Simulation summary

crystal & space group & method & result \\
\hline
B20 PdGa & - & BEEF-vdW & conventional cell volume 125.4 Å³; number of formula units Z 4; volume per atom 15.68 Å³ \\
CdIn & I41md & PBEsol & conventional cell volume (Z = 4) 191.4 Å³; volume per atom 23.92 Å³ \\
Ta4Nb3 & R-3m & PBEsol & conventional cell volume (hexagonal axes, Z = 3) 369.7 Å³ \\
VMoN2 & P-3m1, #164 & MACE-MPA-0 (machine-learned potential) & conventional cell volume 38.10 Å³; number of formula units Z 1 \\
CsTlZrTe3 & P21/c & r2SCAN & conventional cell volume 942.7 Å³; number of atoms in the cell 24 \\
Hg2ZrTe2 & R3m & r2SCAN+rVV10 & conventional cell volume (hexagonal axes) 875.4 Å³; number of atoms in the cell 30; volume per atom 29.18 Å³ \\
MgIn4P4O & P-43m, #215 & MACE-MPA-0 (machine-learned potential) & conventional cell volume (10 atoms) 209.3 Å³ \\
RbPb & I41/acd, #142 & r2SCAN & conventional cell volume (Z = 32) 2832 Å³ \\